| formula | symmetry | method | result |
|---|---|---|---|
| SrAg2MnS4 | I-42m | r²SCAN | states at the Fermi level per eV per atom of its element (Ag 4d) 0.17; states at the Fermi level per eV per atom of its element (Sr 4d) 0.061; states at the Fermi level per eV per atom of its element (Mn 3d) 0.59; states at the Fermi level per eV per atom of its element (S 3p) 0.44 |
| La6GeSe4 | Cmcm | r2SCAN+rVV10 | states at the Fermi level per eV per atom of its element (La 5d) 0.79; states at the Fermi level per eV per atom of its element (La 4f) 0.12; states at the Fermi level per eV per atom of its element (Ge 4s) 0.008; states at the Fermi level per eV per atom of its element (Ge 4p) 0.098; states at the Fermi level per eV per atom of its element (Se 4p) 0.053 |
| V2RuIr | Cmcm | r²SCAN | states at the Fermi level per eV per atom of its element (V 3d) 0.53; states at the Fermi level per eV per atom of its element (Ru 4d) 0.29; states at the Fermi level per eV per atom of its element (Ir 5d) 0.22 |
| MgPd3Ga2 | P4/mmm | r²SCAN | states at the Fermi level per eV per atom of its element (Pd 4d) 0.23; states at the Fermi level per eV per atom of its element (Ga 4s) 0.10; states at the Fermi level per eV per atom of its element (Ga 4p) 0.30 |
| Ca3Ni4Al7 | C2/m | r²SCAN | states at the Fermi level per eV per atom of its element (Ca 3d) 0.30; states at the Fermi level per eV per atom of its element (Ni 3d) 0.43; states at the Fermi level per eV per atom of its element (Al 3p) 0.35 |
| Fe2Co | P-3m1 | r²SCAN | states at the Fermi level per eV per atom of its element (Fe 3d) 0.29; states at the Fermi level per eV per atom of its element (Co 3d) 0.35 |
| Ba2Eu3Si7 | P-62m | r²SCAN | states at the Fermi level per eV per atom of its element (Ba 5d) 0.39; states at the Fermi level per eV per atom of its element (Eu 5d) 0.45; states at the Fermi level per eV per atom of its element (Eu 4f) 0.48; states at the Fermi level per eV per atom of its element (Si 3p) 0.13 |
| CsBeP | P4/nmm | r2SCAN+rVV10 | states at the Fermi level per eV per atom of its element (P 3p) 0.53 |
| Nb2AuIn | I4/mmm | r²SCAN | states at the Fermi level per eV per atom of its element (Nb 4d) 1.05; states at the Fermi level per eV per atom of its element (Au 5d) 0.15; states at the Fermi level per eV per atom of its element (In 5s) 0.023; states at the Fermi level per eV per atom of its element (In 5p) 0.23 |
| CeAuGe | P63mc | r²SCAN | states at the Fermi level per eV per atom of its element (Ce 5d) 0.14; states at the Fermi level per eV per atom of its element (Ce 4f) 0.043; states at the Fermi level per eV per atom of its element (Au 5d) 0.007; states at the Fermi level per eV per atom of its element (Ge 4s) 0.002; states at the Fermi level per eV per atom of its element (Ge 4p) 0.028 |
| Sc2IrSi2 | P4/mbm | r²SCAN | states at the Fermi level per eV per atom of its element (Sc 3d) 0.92; states at the Fermi level per eV per atom of its element (Ir 5d) 0.38; states at the Fermi level per eV per atom of its element (Si 3p) 0.12 |
| BaAg2InSn | Imm2 | r²SCAN | states at the Fermi level per eV per atom of its element (Ba 5d) 0.71; states at the Fermi level per eV per atom of its element (Ag 4d) 0.039; states at the Fermi level per eV per atom of its element (In 5s) 0.074; states at the Fermi level per eV per atom of its element (In 5p) 0.28; states at the Fermi level per eV per atom of its element (Sn 5s) 0.041; states at the Fermi level per eV per atom of its element (Sn 5p) 0.51 |